RhIr4 [R-3m] by r2SCAN → absorptive part of the interband relative permittivity at 0.5 eV 87, absorptive part of the interband relative permittivity at 0.75 eV 65, absorptive part of the interband relative permittivity at 1 eV 48, absorptive part of the interband relative permittivity at 1.25 eV 37, absorptive part of the interband relative permittivity at 1.5 eV 37, absorptive part of the interband relative permittivity at 2 eV 36
NbRuSb half-Heusler, Ge dopant on a Sb site (GeSb) by HSE06 → acceptor level (0/-) above Ev 0.00 eV, acceptor level (0/-) below Ec 1.02 eV
Rb2LiLa(BO3)2 [P2_1/c], at a temperature of 300 K by r2SCAN → κ_lat (a axis) 0.87 W/(m·K), κL along b 0.96 W/(m·K), c-axis lattice thermal conductivity 1.1 W/(m·K)
CuAlSeS [I2_12_12_1], N dopant on a Se site (NSe), Δμ at the growth limit of lowest defect ΔHf by r2SCAN with HSE06 band edges (remark: further charges may be stable) → ΔEf(q = 0) with the Fermi energy at the VBM 2.22 eV, ΔEf(q = -1) with the Fermi energy at the VBM 2.81 eV